DFT results

crystal; space group; theory; result
orthorhombic YInTe2; No. 38; r²SCAN+rVV10; "Vzz(Y) 1.38 ×10²¹ V/m²; Y quadrupolar asymmetry parameter ηQ 0.54; Vzz(In) -11.9 ×10²¹ V/m²; In quadrupolar asymmetry parameter ηQ 0.56; magnitude of the In quadrupole coupling constant 222 MHz; highest In NQR frequency 36.0 MHz"
Cs3Rb(TeO3)2; P-3m1; r²SCAN+rVV10; "Vzz(Rb) -2.84 ×10²¹ V/m²; Rb quadrupolar asymmetry parameter ηQ 0.00; magnitude of the Rb quadrupole coupling constant 9.15 MHz; highest Rb NQR frequency 4.58 MHz; Vzz(Te) -37.1 ×10²¹ V/m²; Te quadrupolar asymmetry parameter ηQ 0.00"
rhombohedral CsBiIn2I6; No. 146; r²SCAN+rVV10; "Vzz(Cs) 0.85 ×10²¹ V/m²; Cs quadrupolar asymmetry parameter ηQ 0.00; magnitude of the Cs quadrupole coupling constant 0.071 MHz; highest Cs NQR frequency 0.015 MHz; Vzz(Bi) -0.26 ×10²¹ V/m²; Bi quadrupolar asymmetry parameter ηQ 0.00"
tetragonal Be2TeSe; No. 115; r2SCAN; "Vzz(Se) -3.70 ×10²¹ V/m²; Se quadrupolar asymmetry parameter ηQ 0.00"
Sr2SeF2; I4/mmm; r2SCAN; "Vzz(F) 1.20 ×10²¹ V/m²; F quadrupolar asymmetry parameter ηQ 0.00"
orthorhombic BaRh2Ge2; No. 70; r2SCAN; "Vzz(Ge) 12.7 ×10²¹ V/m²; Ge quadrupolar asymmetry parameter ηQ 0.47; magnitude of the Ge quadrupole coupling constant 60.3 MHz; highest Ge NQR frequency 9.87 MHz"
monoclinic Ni5Pd2Pt2; No. 12; r2SCAN; "Vzz(Pd) 0.63 ×10²¹ V/m²; magnitude of the Pd quadrupole coupling constant 10.0 MHz; highest Pd NQR frequency 2.78 MHz"
C2H6KN4O4P; Fdd2; r²SCAN+rVV10; "Vzz(K) -1.01 ×10²¹ V/m²; K quadrupolar asymmetry parameter ηQ 0.06; magnitude of the K quadrupole coupling constant 1.47 MHz; highest K NQR frequency 0.737 MHz; Vzz(C) 2.87 ×10²¹ V/m²; C quadrupolar asymmetry parameter ηQ 0.26"
tetragonal Y5NiIr4; No. 123; r2SCAN; "Vzz(Ni) -0.97 ×10²¹ V/m²; Ni quadrupolar asymmetry parameter ηQ 0.00; magnitude of the Ni quadrupole coupling constant 3.80 MHz; highest Ni NQR frequency 1.90 MHz"
orthorhombic ZrCuGa; No. 44; r2SCAN; "Vzz(Cu) 2.55 ×10²¹ V/m²; Cu quadrupolar asymmetry parameter ηQ 0.07; magnitude of the Cu quadrupole coupling constant 13.6 MHz; highest Cu NQR frequency 6.80 MHz; Vzz(Ga) 7.81 ×10²¹ V/m²; Ga quadrupolar asymmetry parameter ηQ 0.05"
G-phase Hf6Co16Si7; -; r2SCAN; "Vzz(Hf) 11.5 ×10²¹ V/m²; Hf quadrupolar asymmetry parameter ηQ 0.00; magnitude of the Hf quadrupole coupling constant 933 MHz; highest Hf NQR frequency 200 MHz"
orthorhombic SrTi4N6; No. 63; r2SCAN; "Vzz(Sr) -7.82 ×10²¹ V/m²; Sr quadrupolar asymmetry parameter ηQ 0.52; magnitude of the Sr quadrupole coupling constant 57.7 MHz; highest Sr NQR frequency 9.40 MHz"